First-principles data

We ran r2SCAN meta-GGA on rhombohedral BaSr$_3$In$_5$Ga$_3$Ge$_{15}$ [R3, no. 146] (temperature: 300) and found that its lattice thermal conductivity along c at 300 K by the Boltzmann equation in r2SCAN is 0.45 W/(m K).
When beta-LuBO$_3$ (temperature: 300) is calculated with r2SCAN meta-GGA, the lattice thermal conductivity along c at 300 K by the Boltzmann equation in r2SCAN is 9.42 W/(m K).
We ran r2SCAN meta-GGA on monoclinic Ir$_2$Pt$_3$P$_{10}$ [P2$_1$/c, no. 14] (temperature: 300) and found that its lattice thermal conductivity along c at 300 K by the Boltzmann equation in r2SCAN is 46.35 W/(m K).
We ran r2SCAN+rVV10 on CaAl2Sb2 [R-3m] (temperature: 300) and found that its lattice thermal conductivity along c at 300 K by the Boltzmann equation in r2SCAN is 9.82 W/(m K).
When CuZn2GaSe4 [I-4] (temperature: 300) is calculated with r2SCAN meta-GGA, the lattice thermal conductivity along c at 300 K by the Boltzmann equation in r2SCAN is 9.13 W/(m K).
We ran r2SCAN+rVV10 on monoclinic LaSeBr [P2$_1$/c, no. 14] (temperature: 300) and found that its lattice thermal conductivity along c at 300 K by the Boltzmann equation in r2SCAN is 1.08 W/(m K).
We ran r2SCAN meta-GGA on trigonal LiMgAlF$_6$ [P312, no. 149] (temperature: 300, grain: 20) and found that its lattice thermal conductivity along c at 300 K by the Boltzmann equation in r2SCAN is 8.14 W/(m K).
When CuZn2AlTe4 [I-4] (temperature: 300) is calculated with r2SCAN+rVV10, the lattice thermal conductivity along c at 300 K by the Boltzmann equation in r2SCAN is 12.09 W/(m K).
We ran r2SCAN meta-GGA on tetragonal CaHfNi$_2$Sb$_2$ [P$\bar{4}$m2, no. 115] (temperature: 300) and found that its lattice thermal conductivity along c at 300 K by the Boltzmann equation in r2SCAN is 5.03 W/(m K).
As measured, PbMoO4 (I41/a) has a thermal conductivity of 1.5 W/(m K) (along c). We ran r2SCAN meta-GGA on wulfenite (PbMoO$_4$) [I4$_1$/a, no. 88] (temperature: 300) and found that its lattice thermal conductivity along c at 300 K by the Boltzmann equation in r2SCAN is 1.19 W/(m K).
We ran r2SCAN meta-GGA on ZnSiS3 [P42/mnm] (temperature: 300) and found that its lattice thermal conductivity along c at 300 K by the Boltzmann equation in r2SCAN is 7.56 W/(m K).
We ran r2SCAN+rVV10 on monoclinic Sc$_{10}$O$_6$Se$_9$ [C2/m, no. 12] (temperature: 300) and found that its lattice thermal conductivity along c at 300 K by the Boltzmann equation in r2SCAN is 4.59 W/(m K).